{"compound": "Mn2CuGeS4", "space_group": "#121", "method": "r2SCAN", "maximum ρλ over the transport axes [×10⁻¹⁶ Ω m²]": 562, "current spin polarisation P [%]": 44}
{"compound": "AgSc6Te2", "space_group": "#189", "method": "r2SCAN", "maximum ρλ over the transport axes [×10⁻¹⁶ Ω m²]": 64.9, "current spin polarisation P [%]": 18}
{"compound": "Zn4Pd2Y", "space_group": "#136", "method": "r2SCAN", "maximum ρλ over the transport axes [×10⁻¹⁶ Ω m²]": 16.3}
{"compound": "NbTa4B6", "space_group": "#65", "method": "r2SCAN", "maximum ρλ over the transport axes [×10⁻¹⁶ Ω m²]": 15.0}
{"compound": "NaHg5", "space_group": "Cmmm", "method": "r2SCAN", "maximum ρλ over the transport axes [×10⁻¹⁶ Ω m²]": 14.8}
{"compound": "Al2PdY3", "space_group": "#123", "method": "r2SCAN", "maximum ρλ over the transport axes [×10⁻¹⁶ Ω m²]": 29.3}
{"compound": "CoNi2Se4", "space_group": "#12", "method": "r2SCAN", "maximum ρλ over the transport axes [×10⁻¹⁶ Ω m²]": 48.4}
{"compound": "SnPd5Ca", "space_group": "#123", "method": "r2SCAN", "maximum ρλ over the transport axes [×10⁻¹⁶ Ω m²]": 18.5}
{"compound": "V6W3Mo", "space_group": "P21/m", "method": "r2SCAN", "maximum ρλ over the transport axes [×10⁻¹⁶ Ω m²]": 10.3, "current spin polarisation P [%]": 25}
{"compound": "RhNiW", "space_group": "#44", "method": "r2SCAN", "maximum ρλ over the transport axes [×10⁻¹⁶ Ω m²]": 19.0}
{"compound": "Ni2Zr2As3", "space_group": "#12", "method": "r2SCAN", "maximum ρλ over the transport axes [×10⁻¹⁶ Ω m²]": 29.1}
{"compound": "GaPd6W", "space_group": "#123", "method": "r2SCAN", "maximum ρλ over the transport axes [×10⁻¹⁶ Ω m²]": 32.1, "current spin polarisation P [%]": 30}
{"compound": "WTa2Se6", "space_group": "#12", "method": "r²SCAN+rVV10", "maximum ρλ over the transport axes [×10⁻¹⁶ Ω m²]": 155}
{"compound": "PtRh2Ge", "space_group": "#63", "method": "r2SCAN", "maximum ρλ over the transport axes [×10⁻¹⁶ Ω m²]": 22.5, "current spin polarisation P [%]": 11}
{"compound": "Ga3ZnZr2", "space_group": "#69", "method": "r2SCAN", "maximum ρλ over the transport axes [×10⁻¹⁶ Ω m²]": 44.4}
{"compound": "La6Ge2Bi", "space_group": "#71", "method": "r2SCAN", "maximum ρλ over the transport axes [×10⁻¹⁶ Ω m²]": 48.4, "current spin polarisation P [%]": 33}
{"compound": "Cu2Pt3Pd4", "space_group": "#12", "method": "r2SCAN", "maximum ρλ over the transport axes [×10⁻¹⁶ Ω m²]": 14.4}
{"compound": "AgIn8Ga2", "space_group": "Immm", "method": "r2SCAN", "maximum ρλ over the transport axes [×10⁻¹⁶ Ω m²]": 10.4}
{"compound": "CoTa5", "space_group": "#65", "method": "r2SCAN", "maximum ρλ over the transport axes [×10⁻¹⁶ Ω m²]": 10.2, "current spin polarisation P [%]": -10}
{"compound": "GaRhRuY2", "space_group": "#44", "method": "r2SCAN", "maximum ρλ over the transport axes [×10⁻¹⁶ Ω m²]": 23.8}
{"compound": "GaMn12Sc2Ge11", "space_group": "#187", "method": "r2SCAN", "maximum ρλ over the transport axes [×10⁻¹⁶ Ω m²]": 63.6, "current spin polarisation P [%]": -12}
{"compound": "GaPd2LaSi", "space_group": "#129", "method": "r2SCAN", "maximum ρλ over the transport axes [×10⁻¹⁶ Ω m²]": 19.7}
{"compound": "Bi3Pt2Te", "space_group": "#164", "method": "r²SCAN+rVV10", "maximum ρλ over the transport axes [×10⁻¹⁶ Ω m²]": 22.4}
{"compound": "NbZrTe4", "space_group": "#12", "method": "r²SCAN+rVV10", "maximum ρλ over the transport axes [×10⁻¹⁶ Ω m²]": 82.7}